DFT results

Calculations on In3SeF7 (space group P3m1) with r2SCAN+rVV10 yield a valence-band hole effective mass within the ab plane of 6.8 m0 and a hole effective mass along c of 2.3 m0.